Simulation summary

compound, space group, case, functional, remark, result
Li4Co3Fe(PO4)4, Pm, -, r2SCAN+U, -, valence band edge splitting ΔEv between spin channels 0.83 eV; onset of opposite-spin states above the bottom of the conduction band 0.07 eV
cubic boron nitride, -, vacancy on the N sublattice, HSE06, v_N(-3) can rearrange into a lower defect; v_N(-3) has rearranged away from the named sites; v_N can rearrange into a lower defect; at or just beyond a band edge in HSE06, (-1/-3) transition level above the valence band 5.92 eV; (-1/-3) transition level below the conduction band -0.13 eV
olivine-type Ca2GeS4, -, holes in the valence band, HSE06+SOC, -, Seebeck coefficient α for a doping density of 1e+18/cm³ at 300 K 626 uV/K; Seebeck coefficient α for a doping density of 1e+19/cm³ at 300 K 431 uV/K; Seebeck coefficient α for a doping density of 1e+20/cm³ at 300 K 251 uV/K; Seebeck coefficient α for a doping density of 1e+21/cm³ at 300 K 89 uV/K
K2Na2LiReO6, C2/m, -, r2SCAN, -, calculated minimum direct band gap 2.54 eV; calculated SOC-corrected band gap 2.48 eV
BaCaMgP2, Cmc21, -, r2SCAN and r2SCAN+rVV10, signs depend on the cell's orientation, electro-optic coefficient r33 4.42 pm/V; electro-optic coefficient r42 -1.25 pm/V; electro-optic coefficient r23 -1.03 pm/V; electro-optic coefficient r13 -0.89 pm/V; electro-optic coefficient r51 -0.16 pm/V
CaBiO3, R3, -, r2SCAN, -, E_form -2.00 eV/atom
"hexagonal MoS2(0001) deposited on Al4C3(0001), lattice match 2", -, -, r2SCAN+rVV10 with HSE06 band edges, -, band offset VBM(MoS2) − VBM(Al4C3) -0.204 eV; band offset CBM(MoS2) − CBM(Al4C3) -0.900 eV
NaMg7V2O9F, P4/mmm, -, r2SCAN, -, shear elastic modulus 112 GPa; tensile modulus 269 GPa
CuAl2AsSe2, I-4m2, -, r2SCAN, -, (s11 + s12) at T = 0 K 10.0 1/TPa; elastic compliance S13 at 0 K -5.59 1/TPa; elastic compliance S33 at 0 K 16.3 1/TPa
NiPt2, Cmcm, -, r2SCAN, -, interband ε2 at 0.5 eV 148; interband ε2 at 0.75 eV 92; interband ε2 at 1 eV 67; interband ε2 at 1.25 eV 52; interband ε2 at 1.5 eV 41; interband ε2 at 2 eV 25
cubic double perovskite barium yttrium tantalate, -, -, r2SCAN, -, high-frequency dielectric constant 4.25
Co3B7O13I, R3c, at 300 K, r2SCAN+U, -, lattice thermal conductivity (κl) along [100] 5.8 W/m·K; κL along b 5.8 W/m·K; c-axis lattice thermal conductivity 8.0 W/m·K
HfSi5C4Ge2, P3m1, -, LDA, doubtful: it includes the strain energy of another functional's geometry, E_form 0.14 eV/atom
BeSiP2, I-42d, -, r2SCAN, -, isotropic average of the static dielectric tensor 9.9; average polar phonon energy 66 meV; mean phonon energy 47 meV
Ag2SnSb, R3m, -, vdW-DF-cx, doubtful: it includes the strain energy of another functional's geometry, E_form 0.15 eV/atom
Na2PtI6, R-3, "2D slab, 1 layer", rev-vdW-DF2, -, E_form -0.85 eV/atom